TiBaO3 (C2/c, #15) | r²SCAN | square root of the a-axis mean-square displacement of Ba at 298 K: 0.097 Å | b-axis RMS displacement of Ba at 298 K: 0.108 Å | rms displacement of Ba along c at 298 K: 0.085 Å | square root of the a-axis mean-square displacement of Ti at 298 K: 0.080 Å | b-axis RMS displacement of Ti at 298 K: 0.089 Å | rms displacement of Ti along c at 298 K: 0.070 Å
Ca2SiS4 (Pnma) | r²SCAN | square root of the a-axis mean-square displacement of S at 298 K: 0.114 Å | b-axis RMS displacement of S at 298 K: 0.111 Å | rms displacement of S along c at 298 K: 0.101 Å
Zn2Ba2AsPO (Cm, #8) | r²SCAN | square root of the a-axis mean-square displacement of As at 298 K: 0.092 Å | b-axis RMS displacement of As at 298 K: 0.086 Å | rms displacement of As along c at 298 K: 0.093 Å | square root of the a-axis mean-square displacement of P at 298 K: 0.093 Å | b-axis RMS displacement of P at 298 K: 0.087 Å | rms displacement of P along c at 298 K: 0.096 Å
AlMnO3 (P-1, #2) | r²SCAN+U | square root of the a-axis mean-square displacement of O at 298 K: 0.063 Å | b-axis RMS displacement of O at 298 K: 0.062 Å | rms displacement of O along c at 298 K: 0.064 Å
GaZnON (Pca2_1, #29) | r²SCAN | square root of the a-axis mean-square displacement of Zn at 298 K: 0.078 Å | b-axis RMS displacement of Zn at 298 K: 0.072 Å | rms displacement of Zn along c at 298 K: 0.082 Å | square root of the a-axis mean-square displacement of Ga at 298 K: 0.062 Å | b-axis RMS displacement of Ga at 298 K: 0.065 Å | rms displacement of Ga along c at 298 K: 0.063 Å
Rb2OHBr (P2_1/m, #11) | r²SCAN+rVV10 | square root of the a-axis mean-square displacement of H at 298 K: 0.192 Å | b-axis RMS displacement of H at 298 K: 0.262 Å | rms displacement of H along c at 298 K: 0.236 Å | square root of the a-axis mean-square displacement of Br at 298 K: 0.169 Å | b-axis RMS displacement of Br at 298 K: 0.175 Å | rms displacement of Br along c at 298 K: 0.154 Å
MgAl2TeS6 (C2/c) | r²SCAN | square root of the a-axis mean-square displacement of Mg at 298 K: 0.118 Å | b-axis RMS displacement of Mg at 298 K: 0.118 Å | rms displacement of Mg along c at 298 K: 0.105 Å | square root of the a-axis mean-square displacement of Al at 298 K: 0.096 Å | b-axis RMS displacement of Al at 298 K: 0.101 Å | rms displacement of Al along c at 298 K: 0.095 Å
FeBa2S3 (Pnma, #62) | r²SCAN+rVV10 | square root of the a-axis mean-square displacement of Ba at 298 K: 0.097 Å | b-axis RMS displacement of Ba at 298 K: 0.096 Å | rms displacement of Ba along c at 298 K: 0.100 Å | square root of the a-axis mean-square displacement of Fe at 298 K: 0.094 Å | b-axis RMS displacement of Fe at 298 K: 0.106 Å | rms displacement of Fe along c at 298 K: 0.097 Å
Sr7H12Cl2 (P-6, #174) | r²SCAN | rms displacement of Sr along c at 298 K: 0.093 Å | u_rms,⊥c(Sr, 298 K): 0.095 Å | rms displacement of H along c at 298 K: 0.162 Å | u_rms,⊥c(H, 298 K): 0.161 Å | rms displacement of Cl along c at 298 K: 0.106 Å | u_rms,⊥c(Cl, 298 K): 0.115 Å
ZrCrAgS4 (Imma, #74) | r²SCAN | square root of the a-axis mean-square displacement of Zr at 298 K: 0.131 Å | b-axis RMS displacement of Zr at 298 K: 0.117 Å | rms displacement of Zr along c at 298 K: 0.117 Å | square root of the a-axis mean-square displacement of S at 298 K: 0.093 Å | b-axis RMS displacement of S at 298 K: 0.103 Å | rms displacement of S along c at 298 K: 0.097 Å
beta-Na2S2 (P6_3/mmc, #194) | r²SCAN | rms displacement of Na along c at 298 K: 0.152 Å | u_rms,⊥c(Na, 298 K): 0.138 Å | rms displacement of S along c at 298 K: 0.121 Å | u_rms,⊥c(S, 298 K): 0.129 Å
AgCu2SbSe4 (I-42m) | r²SCAN | rms displacement of Ag along c at 298 K: 0.163 Å | u_rms,⊥c(Ag, 298 K): 0.180 Å | rms displacement of Cu along c at 298 K: 0.160 Å | u_rms,⊥c(Cu, 298 K): 0.153 Å | rms displacement of Sb along c at 298 K: 0.106 Å | u_rms,⊥c(Sb, 298 K): 0.109 Å
V3SrO7 (Pnma, #62) | r²SCAN+U | square root of the a-axis mean-square displacement of Sr at 298 K: 0.101 Å | b-axis RMS displacement of Sr at 298 K: 0.089 Å | rms displacement of Sr along c at 298 K: 0.111 Å | square root of the a-axis mean-square displacement of V at 298 K: 0.105 Å | b-axis RMS displacement of V at 298 K: 0.067 Å | rms displacement of V along c at 298 K: 0.072 Å
CoP2O6 (C2/c, #15) | r²SCAN+U | square root of the a-axis mean-square displacement of Co at 298 K: 0.071 Å | b-axis RMS displacement of Co at 298 K: 0.081 Å | rms displacement of Co along c at 298 K: 0.078 Å | square root of the a-axis mean-square displacement of P at 298 K: 0.068 Å | b-axis RMS displacement of P at 298 K: 0.077 Å | rms displacement of P along c at 298 K: 0.066 Å
MoCa3N3 (Cmcm, #63) | r²SCAN | square root of the a-axis mean-square displacement of N at 298 K: 0.080 Å | b-axis RMS displacement of N at 298 K: 0.087 Å | rms displacement of N along c at 298 K: 0.090 Å
InGaSb2 (I-42d) | r²SCAN+rVV10 | rms displacement of In along c at 298 K: 0.122 Å | u_rms,⊥c(In, 298 K): 0.118 Å | rms displacement of Ga along c at 298 K: 0.111 Å | u_rms,⊥c(Ga, 298 K): 0.114 Å | rms displacement of Sb along c at 298 K: 0.107 Å | u_rms,⊥c(Sb, 298 K): 0.107 Å
NbMgLa2O6 (P2_1/c, #14) | r²SCAN | square root of the a-axis mean-square displacement of Nb at 298 K: 0.059 Å | b-axis RMS displacement of Nb at 298 K: 0.064 Å | rms displacement of Nb along c at 298 K: 0.059 Å | square root of the a-axis mean-square displacement of O at 298 K: 0.082 Å | b-axis RMS displacement of O at 298 K: 0.088 Å | rms displacement of O along c at 298 K: 0.083 Å
Mg5CaSe6 (C2/m, #12) | r²SCAN | square root of the a-axis mean-square displacement of Ca at 298 K: 0.094 Å | b-axis RMS displacement of Ca at 298 K: 0.093 Å | rms displacement of Ca along c at 298 K: 0.094 Å | square root of the a-axis mean-square displacement of Mg at 298 K: 0.110 Å | b-axis RMS displacement of Mg at 298 K: 0.110 Å | rms displacement of Mg along c at 298 K: 0.110 Å
ZrAlCuS4 (Imma, #74) | r²SCAN | square root of the a-axis mean-square displacement of Zr at 298 K: 0.106 Å | b-axis RMS displacement of Zr at 298 K: 0.097 Å | rms displacement of Zr along c at 298 K: 0.111 Å | square root of the a-axis mean-square displacement of S at 298 K: 0.083 Å | b-axis RMS displacement of S at 298 K: 0.089 Å | rms displacement of S along c at 298 K: 0.091 Å
CuCa2F6 (Cmce, #64) | r²SCAN | square root of the a-axis mean-square displacement of F at 298 K: 0.111 Å | b-axis RMS displacement of F at 298 K: 0.107 Å | rms displacement of F along c at 298 K: 0.107 Å
Y3K4SbSe8 (R-3m, #166) | r²SCAN+rVV10 | rms displacement of K along c at 298 K: 0.117 Å | u_rms,⊥c(K, 298 K): 0.131 Å | rms displacement of Y along c at 298 K: 0.103 Å | u_rms,⊥c(Y, 298 K): 0.091 Å | rms displacement of Sb along c at 298 K: 0.109 Å | u_rms,⊥c(Sb, 298 K): 0.100 Å
Hf3Ca2S8 (C2/m, #12) | r²SCAN | square root of the a-axis mean-square displacement of Ca at 298 K: 0.101 Å | b-axis RMS displacement of Ca at 298 K: 0.110 Å | rms displacement of Ca along c at 298 K: 0.113 Å | square root of the a-axis mean-square displacement of Hf at 298 K: 0.099 Å | b-axis RMS displacement of Hf at 298 K: 0.092 Å | rms displacement of Hf along c at 298 K: 0.093 Å
MgNiCoF6 (P-31c) | r²SCAN+U | rms displacement of Mg along c at 298 K: 0.088 Å | u_rms,⊥c(Mg, 298 K): 0.074 Å | rms displacement of Ni along c at 298 K: 0.070 Å | u_rms,⊥c(Ni, 298 K): 0.071 Å | rms displacement of Co along c at 298 K: 0.093 Å | u_rms,⊥c(Co, 298 K): 0.071 Å
X2-Er2SiO5 (C2/c) | r²SCAN | square root of the a-axis mean-square displacement of Er at 298 K: 0.067 Å | b-axis RMS displacement of Er at 298 K: 0.071 Å | rms displacement of Er along c at 298 K: 0.064 Å | square root of the a-axis mean-square displacement of Si at 298 K: 0.062 Å | b-axis RMS displacement of Si at 298 K: 0.062 Å | rms displacement of Si along c at 298 K: 0.069 Å
CaO2 (C2/c) | r²SCAN | square root of the a-axis mean-square displacement of Ca at 298 K: 0.080 Å | b-axis RMS displacement of Ca at 298 K: 0.076 Å | rms displacement of Ca along c at 298 K: 0.078 Å | square root of the a-axis mean-square displacement of O at 298 K: 0.082 Å | b-axis RMS displacement of O at 298 K: 0.087 Å | rms displacement of O along c at 298 K: 0.088 Å
PbSr2F6 (Immm, #71) | r²SCAN | square root of the a-axis mean-square displacement of Sr at 298 K: 0.085 Å | b-axis RMS displacement of Sr at 298 K: 0.085 Å | rms displacement of Sr along c at 298 K: 0.086 Å | square root of the a-axis mean-square displacement of Pb at 298 K: 0.091 Å | b-axis RMS displacement of Pb at 298 K: 0.091 Å | rms displacement of Pb along c at 298 K: 0.091 Å
MgCl2·2H2O (C2/m, #12) | r²SCAN+rVV10 | square root of the a-axis mean-square displacement of Mg at 298 K: 0.138 Å | b-axis RMS displacement of Mg at 298 K: 0.117 Å | rms displacement of Mg along c at 298 K: 0.119 Å | square root of the a-axis mean-square displacement of O at 298 K: 0.190 Å | b-axis RMS displacement of O at 298 K: 0.117 Å | rms displacement of O along c at 298 K: 0.187 Å
NiTi3V2(PO4)6 (R3) | r²SCAN+U | rms displacement of Ni along c at 298 K: 0.065 Å | u_rms,⊥c(Ni, 298 K): 0.072 Å | rms displacement of Ti along c at 298 K: 0.061 Å | u_rms,⊥c(Ti, 298 K): 0.065 Å | rms displacement of V along c at 298 K: 0.063 Å | u_rms,⊥c(V, 298 K): 0.073 Å
AlGaZnS4 (I-4, #82) | r²SCAN | rms displacement of S along c at 298 K: 0.093 Å | u_rms,⊥c(S, 298 K): 0.093 Å
orthorhombic LiVO5P | r²SCAN+U | square root of the a-axis mean-square displacement of P at 298 K: 0.067 Å | b-axis RMS displacement of P at 298 K: 0.057 Å | rms displacement of P along c at 298 K: 0.058 Å | square root of the a-axis mean-square displacement of O at 298 K: 0.088 Å | b-axis RMS displacement of O at 298 K: 0.090 Å | rms displacement of O along c at 298 K: 0.080 Å
Sr3Ge2B6O16 (P-1, #2) | r²SCAN | square root of the a-axis mean-square displacement of Sr at 298 K: 0.089 Å | b-axis RMS displacement of Sr at 298 K: 0.082 Å | rms displacement of Sr along c at 298 K: 0.083 Å | square root of the a-axis mean-square displacement of Ge at 298 K: 0.062 Å | b-axis RMS displacement of Ge at 298 K: 0.074 Å | rms displacement of Ge along c at 298 K: 0.061 Å
ReSm3O7 (Amm2, #38) | r²SCAN | square root of the a-axis mean-square displacement of Sm at 298 K: 0.067 Å | b-axis RMS displacement of Sm at 298 K: 0.067 Å | rms displacement of Sm along c at 298 K: 0.085 Å | square root of the a-axis mean-square displacement of Re at 298 K: 0.049 Å | b-axis RMS displacement of Re at 298 K: 0.057 Å | rms displacement of Re along c at 298 K: 0.072 Å